Calculated properties

With DFT-PBEsol, we obtain for NiScBC (P4/nmm) (wavelength: 633, thickness: 10) a ⟨σ_abs⟩/V over the 400–700 nm band for a small sphere in H₂O of 14.8 μm² per μm³, a ⟨σ_abs⟩/V over the 700–1350 nm band for a small sphere in H₂O of 5.5 μm² per μm³ and a mean imaginary relative permittivity ε″ due to interband transitions in the 800–2500 nm range of 31.2.
Calculations on In2Sb (P-3m1) with r²SCAN+rVV10 yield an E_f of -0.07 eV atom⁻¹.
With DFT (r2SCAN), we obtain for ZnSrOSe (Pnma) a dNN(Zn–O) of 1.93 Å, a dNN(Sr–O) of 2.43 Å and a dNN(Zn–Se) of 2.52 Å.
With r²SCAN+U, we obtain for RhCrZnO4 (Imma) (at 600 K) a cubic anharmonic force as a percentage of the harmonic force at classical thermal displacements of 21, a percentage contribution of four-phonon processes to the scattering of heat-carrying phonons of 9 and a percentage contribution of tunneling to thermal conductivity of 2.
Calculations on Sc3PtZn2 (P-3m1) with DFT (r2SCAN) yield a volume of 18.1 Å^3/atom.
Calculations on BaK6I8 (Fm-3m) with r²SCAN shifted to the HSE06 gap + spin-orbit coupling yield an optical absorption edge at 10 μm⁻¹ (direct transitions only) of 5.25 eV, a direct contribution to the absorption coefficient at 589 nm of 0.00 per μm and an ideal solar conversion efficiency of a 0.5 micron thick PV cell without phonon-assisted absorption of 0.0 %.
Calculations on Cu3BaS3 (Pm-3n) with DFT (r2SCAN) yield a rigidity modulus of 11.5 GPa, an E of 32.9 GPa, a Poisson's ratio of 0.43, a calculated density of 5.21 g/cm^3, a bulk modulus under hydrostatic loading of 77.5 GPa and an AU of 0.43.
Calculations on a neutral calcium vacancy defect (Vac_Ca) (8-fold site) in Pt4YCa3 (I4/mmm) (32-atom cell) with DFT (r2SCAN) yield an average DOS within approximately ±0.4 eV of the Fermi level of 0.264 states/eV per atom.
With r²SCAN+rVV10, we obtain for FrLiMnSe2 (I-4m2) a ΔE to next VB (same spin) of 0.42 eV.
Calculations on a randomly mixed alloy of Ge0.875Mg0.125Se (Immm) with r²SCAN+rVV10 (remark: The cell didn't keep the structure that is given, since the atoms of one kind of site moved 0.17 Å together, so its values are those of a distorted form; The semilocal gap was 0.09 eV narrower at other k-points than at the end members' valleys, so the gap is too wide by about that) yield a volume of 22.6 Å^3/atom.
With r²SCAN+D3(BJ), we obtain for CuC4N2H4Cl2 (C2/m) a net spin moment of 0.08 μ_B/atom.
Calculations on ScCu on GaN(10-10) with r²SCAN with HSE06 band edges (remark: this method failed its lab check) yield an electron injection barrier of 0.82 eV and a hole injection barrier of 2.33 eV.
With r²SCAN+rVV10, we obtain for Y4SiI5 (C2/m) an electronic density of states N(EF) with SO coupling of 0.34 per eV per atom.
With r²SCAN+U, we obtain for MnPtF6 (R-3) a hole eff. mass (ab plane) of 36 mₑ and a hole eff. mass (c direction) of 34 mₑ.
With DFT (LDA), we obtain for ordered Cd0.8Hg0.2Se0.2Te0.8 (Imm2) (remark: doubtful: the gap is so narrow that the bands may be crossed or inverted) a theoretical band gap of 0.02 eV.
Calculations on Al3YCaO7 (P21) with DFT (r2SCAN) yield an average Bader volume of Ca of 12.7 Å^3, an average Bader volume of Y of 12.8 Å^3, an average Bader volume of Al of 3.4 Å^3 and an average Bader volume of O of 16.2 Å^3.
Calculations on S vacancy in La4Si2O7S3 (I41/amd) (site 4a at 0 0.75 0.12, in the growth that favours it most) with r²SCAN with HSE06 band edges (remark: further charges may be stable) yield a defect formation energy at mid-gap of -0.04 eV.
Calculations on Ca2Pd9Bi (P4/mmm) with DFT (r2SCAN) yield an imaginary part of the dielectric constant due to interband transitions at 3 eV of 11 and an imaginary part of the dielectric constant due to interband transitions at 5 eV of 6.5.
Calculations on Al3V8 (C2/m) with DFT (r2SCAN) yield a theoretical band gap of 0.00 eV.
Calculations on Ga2Na2O2SeS (Pm) with DFT (r2SCAN) yield an average partial charge on sodium by Bader partitioning of 0.87 e, an average partial charge on gallium by Bader partitioning of 1.59 e, an average partial charge on oxygen by Bader partitioning of -1.36 e, an average partial charge on selenium by Bader partitioning of -1.05 e and an average partial charge on sulfur by Bader partitioning of -1.15 e.
Calculations on V2Cs3Br9 (P63/mmc) with r²SCAN+U+rVV10 yield a magnetic moment on the vanadium atom of 1.82 μ_B.
With hybrid DFT (HSE06), we obtain for Cd2HgCaSe4 (I-42m) a theoretical Eg (direct) of 1.84 eV.
Calculations on BiSnSr2P (P21/m) with r²SCAN and r²SCAN+rVV10 yield a static relative permittivity of 15.9.
With hybrid DFT (HSE06), we obtain for AlZnMg2 (Amm2) (remark: doubtful: it includes the strain energy of another functional's geometry) an E_f of -0.03 eV atom⁻¹.
Calculations on Na2GeBr4 (Pbam) with r²SCAN+rVV10 yield a volume of 27.5 Å^3/atom.
With r²SCAN+U+rVV10, we obtain for NaCo2(SO3)2(OH)·H2O (P-1) a dNN(H–O) of 0.97 Å, a dNN(S–O) of 1.51 Å, a dNN(Co–O) of 2.04 Å and a dNN(Na–O) of 2.34 Å.
With DFT (r2SCAN), we obtain for GaPt5Ti (P4/mmm) a TCR at 300 K of 0.35 % per K, a 77 K resistivity of 2.4 μΩ cm, a ρ_wire (8 nm, 300 K, best of three axes) of 28 μΩ cm, a current-weighted electron mean free path at 300 K of 20 nm, a Drude relaxation time at 300 K of 22 fs and an electronic thermal conductivity from the Wiedemann–Franz law at 300 K of 56 W/m·K.
Calculations on holes in SiN2 (Pa-3) with HSE06 + spin-orbit coupling yield a highest power factor normalised by the relaxation time at 300 K of 36 ×10¹⁰ W/(m K² s), a highest power factor normalised by the relaxation time at 600 K of 79 ×10¹⁰ W/(m K² s) and a highest power factor normalised by the relaxation time at 900 K of 120 ×10¹⁰ W/(m K² s).
Calculations on Pb3CaI2Br6 (C2/m) with r²SCAN+rVV10 yield an energy above the convex hull of 47 meV/atom, a cohesion energy of 3.18 eV atom⁻¹, a calculated density of 5.17 g/cm^3 and a heat of formation with spin-orbit effects included of -1.170 eV atom⁻¹.
With r²SCAN+rVV10 shifted to the HSE06 gap, we obtain for C6H6NO6PZn (P21/m) a RI at 589 nm (along b) of 1.54, a 589 nm refractive index along an indicatrix axis inclined at 13° to a of 1.80 and an index of refraction at 589 nm for light polarized 12° from the c-axis of 1.85.
With DD-RSH-CAM, we obtain for a chlorine vacancy defect (Vac_Cl) in iodine trichloride (P21/c) (site 4e at 0.29 0.08 0.32) a donor level (1+/0) above Ev of 1.62 eV, a donor level (1+/0) below Ec of 2.30 eV, an acceptor level (0/1-) above Ev of 2.18 eV and an acceptor level (0/1-) below Ec of 1.74 eV.
Calculations on FeLiI4 (P2/m) (spins ferromagnetic) with HSE03 yield a largest local spin magnetic moment μ_spin of 3.889 μ_B.